Simulation summary

Task: estimate the HSE06 hybrid DFT result for RbYO2 (space group R-3m).
Answer: net spin moment 0.00 Bohr magnetons per atom

Q: What does r2SCAN meta-GGA give for Na2Mn5F12 (space group P1)?
A: The net spin moment is 0.00 Bohr magnetons per atom.

Q: What does DFT (PBE) give for CaCo3B2 (space group P6/mmm)?
A: The net spin moment is 0.00 Bohr magnetons per atom.

Q: What does r2SCAN meta-GGA give for CsLiFe2S4 (space group Cm)?
A: The net spin moment is 0.00 Bohr magnetons per atom.